Computed values

Compound  Space group  Theory  Remark  Result
Cr2SeTe  P4mm  PBEsol  another spin order may be lower  magnetic moment 0.74 μB per formula unit
marcasite-type RuTe2  Pnnm  r2SCAN  -  net magnetic moment 0.00 μB per formula unit
BaCuB<sub>2</sub>O<sub>5</sub>  C2, No. 5  PBE+D3  -  magnetic moment per formula unit 1.00 μB
Cr<sub>5</sub>Te<sub>4</sub>Se<sub>4</sub>  C2/m, No. 12  r2SCAN  -  total spin moment 14.28 μB/formula unit
Mn<sub>5</sub>Si  C2/m, No. 12  r2SCAN  -  total magnetic moment 0.00 μB per formula unit
Ca<sub>4</sub>LaRu<sub>2</sub>ICl  I4/mcm, No. 140  PBEsol  -  magnetic moment 0.00 μB/formula unit
CoPt2Ni  C2/m  rev-vdW-DF2  another spin order may be lower  net magnetic moment 3.39 μB per formula unit
CrF<sub>4</sub>  I4<sub>1</sub>, No. 80  r²SCAN+U  -  total spin moment 2.0 μB/formula unit
Pb<sub>3</sub>Ir<sub>2</sub>Te<sub>3</sub>  R-3, No. 148  r²SCAN+rVV10  -  magnetic moment per formula unit 0.00 μB
FeCo<sub>2</sub>Ni  I-4m2, No. 119  PBEsol  -  net magnetic moment 6.31 μB per formula unit
ReTiMo2Te8  Pmm2  rVV10  -  total spin moment per formula unit 0.21 μB
YNi<sub>2</sub>As<sub>2</sub>  P4/nmm, No. 129  r2SCAN  -  total magnetic moment 0.00 μB/formula unit
CsNbMoN<sub>4</sub>  P6<sub>3</sub>, No. 173  r2SCAN  -  net magnetic moment 0.00 μB per formula unit
CaNi<sub>10</sub>P<sub>6</sub>  Pnma, No. 62  r2SCAN  -  total magnetic moment per formula unit 0.00 μB
VOCl  Pmmn, No. 59  revPBE+D3  in its own antiferromagnetic order  net magnetic moment 0.00 μB/formula unit
MgAl<sub>4</sub>O<sub>7</sub>  C2/c, No. 15  HSEsol  -  total spin moment 0.00 μB per formula unit